| Crystal | Symmetry | Theory | Result |
|---|---|---|---|
| Ag4Mg13In2GeTe20 | I-4 | r2SCAN+rVV10 | conventional cell volume 2650 Å³; number of atoms in the cell 80; volume per atom 33.13 Å³ |
| LaCoIrAsP | C222, #21 | optB86b-vdW | unit-cell volume 353.4 Å³; number of atoms in the cell 20; volume per atom 17.67 Å³ |
| Sr4MgTe5 | I4/mmm | r2SCAN+rVV10 | volume of the unit cell 702.0 Å³; number of atoms in the cell 20 |
| AgNaIn2Se4 | I-42m, #121 | r2SCAN | cell volume (16 atoms) 465.3 Å³ |
| Pt4CuSb3 | P1 | r2SCAN+rVV10 | volume of the unit cell 297.3 Å³; number of atoms in the cell 16 |
| SmS2 | P2_1/c, #14 | PBEsol | unit cell volume 243.1 Å³; number of formula units Z 4 |
| Ti3Te4 | R-3m, #166 | r2SCAN+rVV10 | volume of the unit cell (hexagonal axes) 552.1 Å³; number of formula units Z 3 |
| A-type Y2O3 | P-3m1 | PBE | cell volume V 68.79 Å³; number of atoms in the cell 5 |
| Cs2CaBeCl6 | Fm-3m, #225 | r2SCAN | unit cell volume (Z = 4) 1048 Å³ |
| BaIrSi2 | R-3m | r2SCAN | volume of the conventional unit cell (hexagonal axes) 261.1 Å³; number of formula units Z 3 |
| Ni2Co(PO4)2 | P21 | r2SCAN+U | unit-cell volume (26 atoms) 282.6 Å³; volume per atom 10.87 Å³ |
| CdTe2 | Pnnm, #58 | r2SCAN | unit cell volume 194.5 Å³; number of atoms in the cell 6 |
| La2PdPt2 | Immm, #71 | r2SCAN | volume of the unit cell (Z = 2) 231.0 Å³ |
| InGaS2 | P-3m1 | LDA | volume of the unit cell (8 atoms) 182.6 Å³ |
| In4AlP3N2 | Cm | r2SCAN | volume of the conventional unit cell (Z = 2) 400.8 Å³; volume per atom 20.04 Å³ |
| LaCu2Ga2 | I4/mmm, #139 | r2SCAN | volume of the conventional unit cell (10 atoms) 184.0 Å³ |
| CoFe3Sc3SnO12 | P6_3mc, #186 | r2SCAN+U | unit cell volume 453.2 Å³; number of formula units Z 2 |
| Li2InBiCl6 | R-3, #148 | PBEsol | conventional cell volume (hexagonal axes) 837.7 Å³; number of atoms in the cell 30 |
| Co16CP15 | Cm, #8 | PBEsol | unit cell volume 697.0 Å³; number of formula units Z 2 |
| SrCaSn3O8 | Cm | PBEsol | volume of the conventional unit cell 373.0 Å³; number of formula units Z 2; volume per atom 14.35 Å³ |
| Pb4STe3 | R-3m | PBEsol | volume of the conventional unit cell (hexagonal axes, 24 atoms) 751.0 Å³ |
| GeSe2 | P6_3/mmc, #194 | vdW-DF3-opt1 | volume of the conventional unit cell 129.4 Å³; number of formula units Z 2; volume per atom 21.57 Å³ |
| MgZn5CdS7 | Cm | HSE06 | volume of the conventional unit cell (Z = 2) 589.4 Å³ |
| Tl3PaI2Br6 | C2/m, #12 | r2SCAN+rVV10 | unit cell volume (24 atoms) 953.8 Å³ |
| ordered SnSb0.2As0.8 | R-3m, #166 | r2SCAN | unit cell volume (hexagonal axes) 744.3 Å³; number of atoms in the cell 30 |
| BiMnCrO6 | P4_2nm, #102 | PBE+U | cell volume V (18 atoms) 207.0 Å³ |
| BaSrPdGa | R3m, #160 | HSEsol | cell volume (hexagonal axes, Z = 3) 428.0 Å³ |
| CrCo2 | Cmcm | MEAM (force field) | conventional cell volume 133.9 Å³; number of formula units Z 4 |
| TiNbAl2 | Pmn21 | HSE06 | unit cell volume (Z = 2) 129.8 Å³ |
| TiIrGe | P-6m2, #187 | LDA | unit cell volume 43.22 Å³; number of atoms in the cell 3 |
| ZrCrN2 | P4/mmm | r2SCAN | unit cell volume (Z = 1) 43.74 Å³ |
| Cu3Ag | I4/mmm | r2SCAN+SOC | unit cell volume 103.5 Å³; number of formula units Z 2; volume per atom 12.94 Å³ |